{"compound": "BeB2C2", "space_group": "No. 59", "method": "r²SCAN", "specific heat cv at 298 K [J g⁻¹ K⁻¹]": 1.01}
{"compound": "Cs3KBr4", "space_group": "No. 65", "method": "r²SCAN+rVV10", "hole effective mass along b [mₑ]": 2.3, "hole effective mass along a [mₑ]": 2.9, "mh* along c [mₑ]": 3.0}
{"compound": "ZnIn2SnAs4", "space_group": "No. 121", "system": "electrons", "method": "HSE06 + SOC", "Seebeck coefficient S at T = 300 K and doping concentration 1e+18 cm⁻³ [μV/K]": -112, "Seebeck coefficient S at T = 300 K and doping concentration 1e+19 cm⁻³ [μV/K]": -36}
{"compound": "Ce3O", "space_group": "P4/nmm", "method": "r²SCAN", "theoretical electronic band gap [eV]": 0.00}
{"compound": "ScNi2Zn", "space_group": "No. 225", "method": "r²SCAN", "C_abs/V of a small sphere in water (400–700 nm) [μm²/μm³]": 22, "C_abs/V of a small sphere in water (700–1350 nm) [μm²/μm³]": 6.4}
{"compound": "TaMoN2", "space_group": "Pmma", "method": "PBEsol", "lowest Γ-point phonon frequency excluding acoustic modes (imaginary reported as negative) [1/cm]": 138.2}
{"compound": "Ti2Ni", "space_group": "No. 227", "method": "r²SCAN+DMFT at 600 K with a fixed double counting, paramagnetic", "DMFT gap in the paramagnetic phase [eV]": 0.0, "DFT+DMFT mass enhancement factor": 1.20, "γ per formula unit (DMFT) [mJ/(mol K²)]": 11.5, "maximum root-mean-square z component of the instantaneous local moment in DMFT [μ_B]": 1.62, "max. long-lived local moment mz (DMFT, PM phase) [μ_B]": 0.20}
{"compound": "BaIrZn2Sn", "space_group": "No. 123", "method": "r²SCAN", "barium electric field gradient (Vzz) [×10²¹ V/m²]": -0.50, "Ba quadrupolar asymmetry parameter ηQ": 0.00, "size of the Ba NMR quadrupolar coupling CQ [MHz]": 2.87, "highest nuclear quadrupole resonance frequency of barium [MHz]": 1.44, "zinc electric field gradient (Vzz) [×10²¹ V/m²]": -15.0, "Zn quadrupolar asymmetry parameter ηQ": 0.18}
{"compound": "Ca4BiS2", "space_group": "No. 63", "method": "r²SCAN+rVV10", "me* [mₑ]": 0.46}
{"compound": "BaSiTe3", "space_group": "P-1", "method": "r²SCAN+rVV10", "NN Si–Te separation [Å]": 2.46, "NN Ba–Te separation [Å]": 3.53}
{"compound": "CaTiGe2O7", "space_group": "No. 5", "system": "fluorine atom occupying an oxygen lattice site (site 2 of 4), on 1 of 21 sublattice sites", "method": "r²SCAN", "unit cell dimension a [Å]": 6.835, "lattice parameter b [Å]": 8.602, "c-axis length [Å]": 4.813, "average distance from the dopant site to its nearest neighbor [Å]": 1.799, "change in average atomic volume [%]": 2.182}
{"compound": "Sc4Te5Se", "space_group": "No. 12", "method": "r²SCAN+rVV10", "interband part of Im ε(ω) at a photon energy of 3 eV": 8.2, "interband part of Im ε(ω) at a photon energy of 5 eV": 6.6}